We ran PBEsol+DMFT on Al2Ni [Immm, #71] and found that its electronic heat capacity coefficient γ is 2.373 mJ/(mol K²).

When Mo3NbTa2 [P4/mmm, #123] is calculated with PBEsol+DMFT, the electronic heat capacity coefficient γ is 9.066 mJ/(mol K²).

When CrTiP [P-62m, #189] (+0.8% biaxial strain in the (0001) plane) is calculated with PBEsol+DMFT, the electronic heat capacity coefficient γ is 4.971 mJ/(mol K²).

We ran PBEsol+DMFT on CuClI [P-1, #2] (-0.75% uniaxial strain along [100]) and found that its electronic heat capacity coefficient γ is 2.640 mJ/(mol K²).

When Pd5Pt3 [I-4m2, #119] is calculated with PBEsol+DMFT, the electronic heat capacity coefficient γ is 34.728 mJ/(mol K²).

When TiWCo5IrAl4 [Pmmm] is calculated with PBEsol+DMFT, the electronic heat capacity coefficient γ is 43.88 mJ/(mol K²).

We ran PBEsol+DMFT on Pt6MoNb [P4/mmm, #123] (-0.5% biaxial strain in the (001) plane) and found that its electronic heat capacity coefficient γ is 42.360 mJ/(mol K²).

We ran PBEsol+DMFT on In4AgNi [P4/mmm, #123] and found that its electronic heat capacity coefficient γ is 5.364 mJ/(mol K²).

When RuPdGa2 [Cmmm] is calculated with PBEsol+DMFT, the electronic heat capacity coefficient γ is 2.340 mJ/(mol K²).

When PdCaP [P6_3/mmc, #194] (-2% biaxial strain in the (10-10) plane) is calculated with PBEsol+DMFT, the electronic heat capacity coefficient γ is 4.359 mJ/(mol K²).

When Sn4Ir2Mn [R-3m, #166] (on the lattice of MnIr2Al4) is calculated with PBEsol+DMFT, the electronic heat capacity coefficient γ is 5.082 mJ/(mol K²).

When Mo2ZrCN2 [Imm2, #44] is calculated with PBEsol+DMFT, the electronic heat capacity coefficient γ is 6.888 mJ/(mol K²).

We ran PBEsol+DMFT on VSn3S7Te [P3m1, #156] and found that its electronic heat capacity coefficient γ is 65.45 mJ/(mol K²).

When PdCo2Pt [P4mm, #99] (on the lattice of FeCo2Pd) is calculated with PBEsol+DMFT, the electronic heat capacity coefficient γ is 57.52 mJ/(mol K²).

We ran PBEsol+DMFT on SnRuSc2 [P4/mmm, #123] and found that its electronic heat capacity coefficient γ is 3.116 mJ/(mol K²).

As measured, VC (Fm-3m) has a Sommerfeld coefficient of 3.14 mJ/(mol K²) (nearly stoichiometric, composition closest to 1:1). We ran PBEsol+DMFT on VC [P63/mmc] (started as NiAs type) and found that its electronic heat capacity coefficient γ is 4.640 mJ/(mol K²).

We ran PBEsol+DMFT on CuBaTeO6 [P312, #149] and found that its electronic heat capacity coefficient γ is 11.880 mJ/(mol K²).

We ran PBEsol+DMFT on Al2CuCo [Fm-3m, #225] and found that its electronic heat capacity coefficient γ is 6.796 mJ/(mol K²).

When the (110) surface of Sc3CoIn2 [P4/mmm] (4.5 Å film) is calculated with PBEsol+DMFT, the electronic heat capacity coefficient γ is 10.854 mJ/(mol K²).

When the (100) facet of Zn2RuY [I4/mmm, #139] (4.0 Å film) is calculated with PBEsol+DMFT, the electronic heat capacity coefficient γ is 9.392 mJ/(mol K²).

When Ti2MgHfP2 [I4mm, #107] is calculated with PBEsol+DMFT, the electronic heat capacity coefficient γ is 16.668 mJ/(mol K²).

We ran PBEsol+DMFT on AuCuO2 [P6_3/mmc, #194] and found that its electronic heat capacity coefficient γ is 20.696 mJ/(mol K²).

When HoPd2Si2 [I4/mmm] is calculated with PBEsol+DMFT, the electronic heat capacity coefficient γ is 4.920 mJ/(mol K²).

We ran PBEsol+DMFT on Pt3Co5Ge4 [Pm, #6] and found that its electronic heat capacity coefficient γ is 82.31 mJ/(mol K²).